HfZrCoIr intermetallic (F-43m) by r²SCAN → spontaneous magnetization 0.30 T, spin polarization P at the Fermi energy 57 %
C2H6N10O2 (P-1), at a pressure of 4.5 GPa by r2SCAN+D3(BJ) → calculated minimum direct band gap 3.387 eV
CaPtPb2O6 (Cmmm) by optB88-vdW (remark: without LO-TO splitting) → highest phonon wavenumber at q = 0 (without LO–TO splitting) 578 cm-1
strontium orthoplumbate (Pbam), (1 1 1) surface by r2SCAN+rVV10 → surface ionisation energy 4.65 eV
Sr3CuO4F (P4/mbm) by r2SCAN+U → net spin moment 0.00 Bohr magnetons per atom
Nb3AuGa intermetallic (P2_13) by r²SCAN → average atomic basin volume of niobium from Bader analysis 16.7 Å3, average atomic basin volume of gold from Bader analysis 20.9 Å3, average atomic basin volume of gallium from Bader analysis 14.4 Å3
Rh5Te8 (P-3m1) by r²SCAN → DOS at the Fermi level (SOC included) 0.67 per eV per atom
ordered In0.5Ga0.5As (I-42d), point defect Si_Ga, in the growth limit that most favours this defect by r2SCAN+rVV10 with HSE06 band edges (remark: further charges may be stable) → formation energy with the Fermi level at midgap 0.06 eV
Zr3N (zirconium nitride) (P6_322), (30-31) surface by r²SCAN → work function 3.04 eV
chalcopyrite magnesium germanium diphosphide by r²SCAN → maximum phonon frequency 419 cm-1, highest LO phonon frequency at Γ 419 cm-1, average phonon frequency 254 cm-1, TD derived from the average phonon frequency 487 K, maximum phonon gap 0 cm-1, vibrational zero-point energy 47.3 meV atom⁻¹
YMnRuSi2 (yttrium manganese ruthenium silicide) (I-4m2) by r²SCAN → net spin moment 0.56 Bohr magnetons per atom
NbRu2Pt intermetallic (P4/mmm), sheared by +1.12% between the [100] and [001] axes by HSE → frequency of the lowest Γ-point optical mode (negative values denote imaginary frequencies) 120.2 cm-1
In4GaP2As3 (C2) by PET-MAD-S 1.6 (machine-learned potential) → heat of formation -0.39 eV/atom
KLiBi2F8 (potassium lithium bismuth fluoride) (P-1) by r²SCAN → formation energy relative to the convex hull 69 meV atom⁻¹, cohesion energy 3.90 eV/atom, mass density 5.58 g/cm3, spin-orbit-corrected formation energy per atom -2.634 eV/atom
ScRh4In3 intermetallic (Pmmm) by r²SCAN → length of lattice vector a 3.356 angstrom, b 4.426 angstrom, cell length c 8.874 angstrom, mass density 10.09 g/cm3, average nearest-neighbor distance 2.769 angstrom, d_min(Rh–first shell) 2.765 angstrom
Ag2HgSiTe3Se (Cm) by r2SCAN+rVV10 → electron effective mass mn* (density of states) 0.22 m₀, conduction band effective density of states Nc at 300 K 2.6e+18 cm⁻³, energy offset of the second conduction band from the first 1.03 eV, effective mass of a hole (m*h) 0.33 m₀, DOS effective mass m*_DOS (holes) 0.55 m₀, effective density of states in the valence band at 300 K 1e+19 cm⁻³